Computed values

According to DFT-r2SCAN, orthorhombic Au2Pd2Ca3Ge4 [Immm, orthorhombic] has an E_form of -0.73 eV per atom.
At the r2SCAN+rVV10 with HSE06 band edges level, N on Te's site in GeNb2Te4 [P21/c] (site 4e at 0.37 0.74 0.12) shows a no. of unpaired e⁻ (charge 0) of 1 and a no. of unpaired e⁻ (charge -1) of 0.00.